Simulation summary

Q: What does r²SCAN give for CuAu<sub>5</sub> in P4/mmm?
A: The shear elastic modulus is 19.6 GPa, the modulus of elasticity in tension is 56.4 GPa, the Poisson's ratio σ is 0.44, the density is 17.5 g/cm^3, the bulk modulus under hydrostatic loading is 155 GPa and the universal anisotropic index is 2.2.

Q: What does r2SCAN shifted to the HSE06 gap+SOC give for RbKPtC<sub>2</sub> in P3m1?
A: The calculated onset–gap separation (E<sub>onset</sub> − E<sub>gap</sub>) is 0.01 eV and the ideal solar cell efficiency η (thickness L = 0.5 μm, direct absorption) is 32.8 %.

Q: What does r2SCAN with the coupling to phonons give for Zr<sub>4</sub>Rh<sub>7</sub>Si<sub>6</sub> in Im-3m?
A: The Sommerfeld coefficient γ (r2SCAN, SOC-corrected where applicable) is 17.52 mJ/(mol K²).

Q: What does r2SCAN+rVV10 give for K2BaUSe4 in P2/m?
A: The U–Se nearest-neighbor distance is 2.80 Å, the Ba–Se nearest-neighbor distance is 3.20 Å and the K–Se nearest-neighbor distance is 3.23 Å.

Task: estimate the r²SCAN result for Zr<sub>4</sub>RhZn<sub>3</sub> in P4/mmm.
Answer: unscreened plasma energy of the conduction electrons 3.10 eV, lowest unscreened intraband plasma energy over electric-field directions 2.45 eV, lowest plasmon energy ħω_pl 15.11 eV, plasmonic FOM (−Re ε/Im ε) at 633 nm 0.06, percentage of solar radiation absorbed by an opaque slab 43 % and VLT (10 nm film) 22 %

Task: estimate the HSE result for Sr<sub>2</sub>ScNbO<sub>6</sub> in R-3 (lattice fixed to that of Sr<sub>2</sub>ScBiO<sub>6</sub>).
Answer: frequency of the lowest Γ-point optical mode (negative values denote imaginary frequencies) 13.45 cm^-1

Q: What does r2SCAN+rVV10 give for rutile iridium oxide (110)/tetragonal Sr<sub>3</sub>Ti<sub>2</sub>O<sub>7</sub>(001)?
A: The smallest cross-interface atomic separation is 1.96 Å and the interface dipole is 3.47 eV.

Task: estimate the r²SCAN result for Rh<sub>2</sub>IrPt<sub>9</sub> in P4/mmm.
Answer: incompressibility 265 GPa

Task: estimate the mBEEF result for the (110) surface of YSc<sub>2</sub>Cu in Cmcm (t<sub>film</sub> = 8.5 Å).
Answer: electronic DOS in a window of about ±0.2 eV centered on the Fermi energy 1.322 states/eV per atom

Q: What does r²SCAN give for CdBi2O in Pmna (wavelength: 1550, thickness: 10)?
A: The volume-normalized absorption cross-section of a small spherical particle in water, averaged over λ = 400–700 nm is 12.9 μm² per μm³, the volume-normalized absorption cross-section of a small spherical particle in water, averaged over λ = 700–1350 nm is 2.2 μm² per μm³ and the avg. imaginary dielectric constant from band-to-band transitions (800–2500 nm) is 68.2.

Task: estimate the r2SCAN+U result for Na<sub>2</sub>Cu(SO<sub>4</sub>)<sub>2</sub>·2H<sub>2</sub>O in P2<sub>1</sub>/c.
Answer: Curie–Weiss θ 1.2 K

Task: estimate the r2SCAN+rVV10 result for C<sub>14</sub>H<sub>20</sub>O<sub>2</sub>S in P1.
Answer: n-type DOS effective mass 6.9 mₑ, effective DOS N<sub>c</sub> (T = 300 K) 4.5e+20 cm^-3, CB1–CB2 separation 0.23 eV, effective mass of a hole (m*<sub>h</sub>) 6.1 mₑ, hole density-of-states effective mass 7.4 mₑ and N<sub>V</sub> (300 K) 5.1e+20 cm^-3

Q: What does r²SCAN give for LaCuSnS<sub>3</sub> in Pnma?
A: The band center ε_5s − E<sub>VBM</sub> of occupied Sn states is -5.81 eV, the 5p-projected electron count per Sn site in the occupied bands is 1.5, the 3p-projected electron count per S site in the occupied bands is 4.8 and the band center ε_3p − E<sub>VBM</sub> of occupied S states is -3.18 eV.

Q: What does r²SCAN give for BaPd2GeAs in I4/mmm?
A: The real permittivity ε′ at 633 nm is -2.4 and the Im(ε) at 633 nm is 11.

Task: estimate the r2SCAN+U result for Ba4MnSn3O12 in Im-3m (at 600 K).
Answer: lattice heat conductivity 3.2 W/m-K, isotopically pure lattice thermal conductivity 3.3 W/m-K, lattice contribution to the thermal conductivity with 100 nm grains 2.7 W/m-K, lattice contribution to the thermal diffusivity 1.1 mm²/s, isochoric heat capacity Cv 2.90 MJ/(m³ K) and specific-heat-weighted anharmonic phonon linewidth in percent of frequency 5.0

Q: What does v2-sregTM give for B19 MoRh in Pmma (-1.2% uniaxial strain along [100])?
A: The electronic DOS in a window of about ±0.2 eV centered on the Fermi energy is 0.822 states/eV per atom and the average band velocity magnitude at E<sub>F</sub> is 4.913 10⁵ m/s.

Task: estimate the r²SCAN result for NaCa<sub>2</sub>Al<sub>2</sub>(PO<sub>4</sub>)<sub>2</sub>(OH)F<sub>4</sub>·2H<sub>2</sub>O in P2<sub>1</sub>/m.
Answer: F RMS displacement per axis at 0 K 0.059 Å

Q: What does r²SCAN give for tetragonal H5MnRb2 in P4/mmm?
A: The valence-band separation E<sub>v1</sub> − E<sub>v2</sub> within the VBM spin channel is 2.86 eV.

Q: What does r²SCAN give for the (10-11) surface of Fe<sub>3</sub>GaGe<sub>2</sub> in P6/mmm (top layer half a layer of Fe, then Ge)?
A: The work function is 4.27 eV.

Task: estimate the GW (G₀W₀@PBEsol) result for Ba<sub>2</sub>La<sub>2</sub>O<sub>5</sub> in P2<sub>1</sub>/c (biaxially strained by +0.75% in the (001) plane).
Answer: calculated energy band gap 5.50 eV

Q: What does r²SCAN give for Zr<sub>3</sub>Ti<sub>3</sub>Sn<sub>2</sub>Si in P-62m?
A: The elastic constant C<sub>11</sub> is 215 GPa, the elastic constant C<sub>12</sub> is 71.3 GPa, the elastic constant C<sub>13</sub> is 92.8 GPa, the elastic constant C<sub>33</sub> is 148 GPa and the elastic constant C<sub>44</sub> is 91.2 GPa.

Task: estimate the HSE12s result for Ba3Sr3Pb2SbGe3 in C2 (-1% biaxial strain in the (010) plane).
Answer: calculated energy band gap 0.00 eV

Q: What does r2SCAN+U give for Ga2Cr4O9 in P-3c1?
A: The EFG tensor eigenvalue V<sub>zz</sub> for Ga is 1.29 ×10²¹ V/m², the EFG asymmetry (Ga) is 0.00, the absolute value of eQV_zz/h at the gallium nucleus is 5.32 MHz and the highest NQR transition frequency for Ga is 2.66 MHz.

Q: What does r²SCAN give for MgCo<sub>6</sub>Ga<sub>6</sub> in Immm?
A: The total magnetic moment per atom is 0.70 μ_B/atom.